DFT results

* TaGe2 on GaN(0001): r2SCAN with HSE06 band edges (remark: this method failed its lab check) n-type Schottky barrier height 1.33 eV, p-type Schottky barrier height 1.82 eV
* a-Al0.8Hf0.2O0.97N0.42 on top of GaN: r2SCAN with hybrid band edges (remark: a learned potential made the glass; this method failed a lab check: barrier for electrons) conduction-edge offset (Al0.8Hf0.2O0.97N0.42 relative to GaN) 1.691 eV
* cubic NbN(100)/Ag2BaSnS4(001) Schottky contact: r2SCAN+rVV10 with HSE06 band edges (remark: this method failed a lab check: a barrier's change between two metals on one substrate) n-type Schottky barrier height 0.0592 eV, p-type Schottky barrier height 1.26 eV
* Pt(111) in contact with SrHfO3(001): r2SCAN+rVV10 with HSE06 band edges n-type Schottky barrier height 3.00 eV